epsilon-NTa [P-62m] was studied in r2SCAN, where its cell volume equals 68.47 Å³ and its number of formula units Z equals 3.
Within r2SCAN, Al2Se3 [Pnma] is found to have a cell volume (Z = 4) of 484.8 Å³ and a volume per atom of 24.24 Å³.
Within r²SCAN+rVV10, AgF6Ir [R-3] is found to have a cell volume (hexagonal axes, 24 atoms) of 327.1 Å³.
Mo3ReS8 [Imm2] was studied in PBE+D3(BJ), where its cell volume (Z = 2) equals 411.8 Å³.
LaTiSi [P4/nmm] was studied in PBEsol, where its cell volume equals 130.2 Å³ and its number of formula units Z equals 2.
Al [P63/mmc] was studied in r2SCAN, where its cell volume (10 atoms) equals 159.4 Å³.
Within r2SCAN, Ta2AgPdAl2 [C2/m] is found to have a cell volume of 190.3 Å³ and a number of formula units Z of 2.
Within r²SCAN+rVV10, Cu2O3Zn [Pmmn] is found to have a cell volume of 119.6 Å³ and a number of atoms in the cell of 12.
Within r2SCAN, Ni4ScSi3 [Amm2] is found to have a cell volume (160 atoms) of 1992 Å³ and a volume per atom of 12.45 Å³.
Within r²SCAN+rVV10, MgI2 [Fd-3m] is found to have a cell volume (48 atoms) of 1642 Å³ and a volume per atom of 34.20 Å³.
Cs2MnS2 [Ibam] was studied in r2SCAN, where its cell volume equals 658.4 Å³ and its number of formula units Z equals 4.
Within r2SCAN, I-type Ir2Si2Yb is found to have a cell volume of 163.4 Å³ and a number of formula units Z of 2.
Within PBEsol, Be2Mg2O5Zn [Imm2] is found to have a cell volume of 192.1 Å³ and a number of atoms in the cell of 20.
B3BeNb4 [Pmm2] was studied in r2SCAN, where its cell volume equals 94.48 Å³, its number of atoms in the cell equals 8 and its volume per atom equals 11.81 Å³.
CaCuSe3Sr [Cmcm] was studied in r²SCAN+rVV10, where its cell volume (24 atoms) equals 587.3 Å³.
InO6RuSr2 [Fm-3m] was studied in r2SCAN (remark: not the ground state), where its cell volume equals 526.3 Å³, its number of formula units Z equals 4 and its volume per atom equals 13.16 Å³.
Within PET-OMat-S (machine-learned potential), n = 2 Ruddlesden–Popper Ba3Hf2S7 is found to have a cell volume (Z = 2) of 642.0 Å³.
Within SevenNet-l3i5 (machine-learned potential), Al5Co2Ni2Ru [P4mm] is found to have a cell volume (Z = 1) of 122.9 Å³.
LuMg2 [Fd-3m] was studied in r2SCAN, where its cell volume equals 592.8 Å³, its number of atoms in the cell equals 24 and its volume per atom equals 24.70 Å³.
Within r²SCAN+rVV10, Hf2S5 [P42/nmc] is found to have a cell volume (Z = 2) of 238.1 Å³ and a volume per atom of 17.01 Å³.
Within r2SCAN, FePt2Sc [P4/mmm] is found to have a cell volume (Z = 1) of 61.48 Å³.
Within r²SCAN+SOC, GeNa2S3TeZn [Cm] is found to have a cell volume of 385.0 Å³, a number of atoms in the cell of 16 and a volume per atom of 24.06 Å³.
Within r²SCAN+rVV10, Ge6Sb3As [Pm] is found to have a cell volume of 267.0 Å³ and a number of formula units Z of 1.
ordered Cd0.2Hg0.6Mg0.2Te [R3m] was studied in PBEsol, where its cell volume (hexagonal axes, 30 atoms) equals 1029 Å³.
Within HSE06, Ca2O8Ti3 [C2/m] is found to have a cell volume (26 atoms) of 318.8 Å³.
Within r²SCAN+rVV10, Mo2O8Zr [C2/m] is found to have a cell volume (Z = 2) of 314.2 Å³.
In3Mg [Pm-3m] was studied in HSE06, where its cell volume (4 atoms) equals 98.42 Å³.
Cl2Mg2NaP [P-3m1] was studied in r²SCAN+rVV10, where its cell volume equals 138.7 Å³ and its number of atoms in the cell equals 6.
Within r2SCAN, BeN6 [I-42d] is found to have a cell volume of 774.8 Å³ and a number of atoms in the cell of 28.
Hf2O8TiV [P2] was studied in r2SCAN, where its cell volume equals 149.9 Å³, its number of atoms in the cell equals 12 and its volume per atom equals 12.49 Å³.
Within r²SCAN+rVV10, FGaPt2Se5 [Cm] is found to have a cell volume (Z = 16) of 2965 Å³.
Within r2SCAN, 4H-CSi [P63mc] is found to have a cell volume of 82.59 Å³ and a number of formula units Z of 4.